Computed values

## Li₂TiVO₄ (No. 10)
HSE06 results
magnitude of the largest V magnetic moment within atomic spheres: 1.96 μB

## Mg30MnCrO32 (P4/mmm)
HSE06 results
magnitude of the largest Mn magnetic moment within atomic spheres: 4.21 μB
magnitude of the largest Cr magnetic moment within atomic spheres: 3.18 μB